First-principles data

| formula | symmetry | system | theory | remark | result |
|---|---|---|---|---|---|
| NaLuTe2 | R-3m | - | WC | - | hole effective mass (harmonic mean over directions) 0.288 mₑ |
| C20H20AgF6N4P | I-4 | - | r²SCAN+rVV10 | - | pressure derivative of the band gap -210 meV/GPa; calculated dE_g/d ln V 2.34 eV; calculated volume deformation potential of the minimum direct band gap 2.35 eV; modulus of hydrostatic compression 11.2 GPa |
| RuAg3Br7 | Cm | Mössbauer signal from 99Ru nuclei | r²SCAN+rVV10 | - | δIS (Ru, rel. to Ru metal) -0.54 mm/s; electric quadrupole interaction parameter eQV_zz for ruthenium 1.22 mm/s; zz component of the Ru electric-field-gradient tensor in its principal axis system 15.8 ×10²¹ V/m²; EFG asymmetry parameter η at the Ru site 0.03 |
| Mo4La5O16 | P1 | - | r²SCAN+U and PBEsol+U | signs depend on the cell's orientation | piezoelectric polarisation per unit strain, e11 0.12 C m⁻²; piezoelectric polarisation per unit strain, e12 -0.02 C m⁻²; piezoelectric polarisation per unit strain, e13 -0.06 C m⁻²; piezoelectric polarisation per unit strain, e14 -0.05 C m⁻²; piezoelectric polarisation per unit strain, e15 -0.26 C m⁻²; piezoelectric polarisation per unit strain, e16 0.04 C m⁻² |
| Sc2YN3 | P-3m1 | substitutional zirconium impurity at the scandium site | DD-RSH-CAM | - | trap level Et − Ev (0/+1) 0.92 eV; trap depth Ec − Et (0/+1) 0.00 eV |
| 1T-SnSe2 | P-3m1 | - | r²SCAN+rVV10 | - | temperature derivative of thermal pressure in the a direction at 300 K 1.6 MPa/K; ∂Pb/∂T at constant strain at 300 K 1.6 MPa/K; temperature derivative of thermal pressure in the c direction at 300 K 0.61 MPa/K |
| U3NiO10 | P-1 | - | r²SCAN+U | - | net magnetization 0.00 μB/atom |
| Sn4Ga3AuBa2 | P-4m2 | - | r2SCAN | - | real part of the dielectric function at 633 nm -2.9; absorptive part ε2 of the complex permittivity for 633 nm light 26 |
| Sn5In4 (010) | C2/m | t_film = 4.8 Å | r²SCAN+SOC | - | WF 4.42 eV |
| tetragonal Ru2Ge3 | - | - | GW (G0W0@r²SCAN) | - | spectral weight of the quasiparticle peak at the VBM 0.79; QP renormalization factor Z_CBM 0.74 |
| Sr6AlRu2O12 | C2/m | - | r2SCAN | - | zz component of the Al electric-field-gradient tensor in its principal axis system -1.72 ×10²¹ V/m²; EFG asymmetry parameter η at the Al site 0.05; magnitude of CQ(Al) 6.11 MHz; highest NQR transition frequency for Al 1.83 MHz; zz component of the Ru electric-field-gradient tensor in its principal axis system 2.68 ×10²¹ V/m²; EFG asymmetry parameter η at the Ru site 0.92 |
| RuNiBa2O6 | R-3m | - | r²SCAN+U | may be too low, without LO-TO splitting | maximum phonon wavenumber 691 1/cm |
| Sc3AsOS | P21/m | - | r2SCAN | - | Im ε_inter at ħω = 3 eV 6.6; Im ε_inter at ħω = 5 eV 7.4 |
| Pt4La2Ge3P | P-4m2 | - | r2SCAN | - | average volume of lanthanum atoms by Bader partitioning 20.8 Å^3; average volume of platinum atoms by Bader partitioning 22.0 Å^3; average volume of germanium atoms by Bader partitioning 15.4 Å^3; average volume of phosphorus atoms by Bader partitioning 16.1 Å^3 |
| C14H20Cl2N4O4 | P-1 | - | HSE06 | - | calculated smallest direct gap 3.74 eV; bandgap calculated with spin–orbit coupling (SOC) 3.68 eV |
| AgFe2Y5 | I4/mcm | - | r2SCAN | - | 11 component of the elastic stiffness tensor in Voigt notation 81.0 GPa; 12 component of the elastic stiffness tensor in Voigt notation 46.7 GPa; 13 component of the elastic stiffness tensor in Voigt notation 43.8 GPa; 33 component of the elastic stiffness tensor in Voigt notation 65.8 GPa; 44 component of the elastic stiffness tensor in Voigt notation 15.7 GPa; 66 component of the elastic stiffness tensor in Voigt notation 25.3 GPa |